crystal & space group & functional & energy above hull [meV/atom] & cohesive energy [eV/atom] & density [g/cm³] & formation energy with spin-orbit coupling [eV/atom] \\
\hline
NaCuSnO3 & Pnma, No. 62 & r²SCAN & 67 & 4.28 & 5.14 & -1.487 \\
ZnSnSbP & Cc & r2SCAN+rVV10 & 24 & 3.02 & 5.31 & -0.149 \\